{"compound": "Cs₄OF₂", "space_group": "Pbam, no. 55", "method": "r²SCAN+rVV10", "energy above hull [meV/atom]": 4, "cohesive energy [eV/atom]": 3.28, "density [g/cm³]": 4.90}
{"compound": "Sr₆S₅Se", "space_group": "C2/m, no. 12", "method": "AM05", "remark": "doubtful: it includes the strain energy of another functional's geometry", "energy of formation [eV per atom]": -2.07}
{"compound": "MoIr in contact with N-terminated diamond(111)", "method": "r²SCAN with HSE06 band edges", "remark": "this method failed its lab check", "electron barrier [eV]": 1.79, "hole barrier [eV]": 3.51}
{"compound": "crystalline Ta3TiN4 on amorphous HfO2 with 4.5 O/nm² between them", "method": "r2SCAN", "remark": "a learned potential made the glass; this method failed its lab check", "effective work function [eV]": 4.508}
{"compound": "Ba2AsF7", "space_group": "C2/c", "method": "r2SCAN", "bulk over shear modulus": 1.20, "longitudinal sound speed [km/s]": 2.92, "transverse sound speed [km/s]": 1.84, "mean sound speed [km/s]": 2.02, "Debye temperature [K]": 235, "minimum lattice thermal conductivity [W/(m K)]": 0.56}
{"compound": "NaLiBaGaAlO₂N₂", "space_group": "P2/m, no. 10", "method": "HSE06", "computed least direct gap [eV]": 3.65}
{"compound": "Ca₄ZnO₅", "space_group": "I4, no. 79", "method": "HSE06", "computed least direct gap [eV]": 4.92, "computed band gap with spin-orbit coupling [eV]": 4.88}
{"compound": "Y₃Pt₂Zn₃", "space_group": "P-62m, no. 189", "method": "r2SCAN", "energy of formation [eV per atom]": -0.80}
{"compound": "Ti₄TaRu₃Al₂", "space_group": "P4mm, no. 99", "system": "neutral V_Ti (site 4 of 4), 40-atom cell", "method": "BEEF-vdW", "density of states within about 0.4 eV of the Fermi level [states/eV per atom]": 0.824}
{"compound": "Li₂NbF₆", "space_group": "P-31m, no. 162", "method": "HSE06", "computed band gap [eV]": 2.30}
{"compound": "RaYbAgS3", "space_group": "C2/m", "method": "r2SCAN", "states at the Fermi level per eV per atom of its element (Ag 4d)": 0.50, "states at the Fermi level per eV per atom of its element (Ra 6d)": 0.052, "states at the Fermi level per eV per atom of its element (Yb 5d)": 0.057, "states at the Fermi level per eV per atom of its element (Yb 4f)": 2.49, "states at the Fermi level per eV per atom of its element (S 3p)": 0.53}
{"compound": "Fm-3m Ag(111) on C2/m TaAs2(10-1)", "method": "r²SCAN+rVV10", "work of separation [J/m²]": 1.38, "shortest distance across [Å]": 2.51, "contact potential [eV]": -0.593}
{"compound": "Sc₂ZrRh₃Si₃", "space_group": "Amm2, no. 38", "method": "r2SCAN", "states at the Fermi level per eV per atom of its element (Sc 3d)": 0.48, "states at the Fermi level per eV per atom of its element (Zr 4d)": 0.75, "states at the Fermi level per eV per atom of its element (Rh 4d)": 0.48, "states at the Fermi level per eV per atom of its element (Si 3p)": 0.25}
{"compound": "zircon-type PaSiO₄", "method": "r2SCAN", "mean electron mass [electron masses]": 11.00}
{"compound": "Ce₂CoTiS₅", "space_group": "Cmc2₁, no. 36", "method": "r2SCAN", "hole mass (along a) [m_e]": 0.77, "hole mass (along c) [m_e]": 2.1, "hole mass (along b) [m_e]": 4.0}
{"compound": "Ba2Ca2BiSbN", "space_group": "I4mm", "method": "r²SCAN+rVV10", "interband ε2 (3 eV)": 5.7, "interband ε2 (5 eV)": 11}
{"compound": "Y2Pd2CdHgGe4", "space_group": "C222", "method": "PET-OMat-S (machine-learned potential)", "volume [Å³ per atom]": 20.1}
{"compound": "LaGa2", "space_group": "P6/mmm", "system": "-1% uniaxial strain along [1-100]", "method": "SG4", "lowest optical phonon at the zone centre (negative if imaginary) [cm⁻¹]": 66.67}
{"compound": "Sc₂MnRh₅B₂", "space_group": "P4/mbm, no. 127", "method": "r2SCAN", "unscreened plasma energy of free electrons [eV]": 3.19, "least unscreened plasma energy over polarisations [eV]": 2.17, "lowest plasmon [eV]": 13.43, "sunlight absorbed by an opaque piece [%]": 46, "daylight through a 10 nm film [%]": 25, "width of hyperbolic range [eV]": 0.00}
{"compound": "CaBr₂·6H₂O", "space_group": "P321, no. 150", "system": "La_Ca, in the growth that favours it most", "method": "r²SCAN+rVV10 with HSE06 band edges", "remark": "further charges may be stable", "formation energy with Fermi level in mid gap [eV]": 1.30}
{"compound": "Zr₄PtZn₃", "space_group": "Pmm2, no. 25", "method": "r2SCAN", "reflectance (450 nm) [%]": 42, "reflectance (550 nm) [%]": 48, "reflectance (633 nm) [%]": 52, "reflectance (650 nm) [%]": 52}
{"compound": "RuCu2Al3", "space_group": "P4/mmm", "method": "r2SCAN", "energy of formation [eV per atom]": -0.46}
{"compound": "HfNbN₂", "space_group": "P-3m1, no. 164", "method": "PBEsol", "energy of formation [eV per atom]": -1.43}
{"compound": "LaSnOSe₂", "space_group": "P4/nmm, no. 129", "method": "r²SCAN+rVV10", "shear modulus [GPa]": 22.8, "Young's modulus [GPa]": 59.2, "Poisson ratio": 0.30, "density [g/cm³]": 6.07, "hydrostatic bulk modulus [GPa]": 35.7, "universal anisotropy index": 3.9}